Simulation summary

Task: estimate the DFT-r2SCAN result for Cd₂ZnPuO₆ (R3).
Answer: elastic stiffness C15 3.0 GPa

Q: What does DFT-HSE06 give for LaPdGa₂Si (I4mm)?
A: The N(E) within ~0.2 eV of E_F is 0.243 states/eV per atom.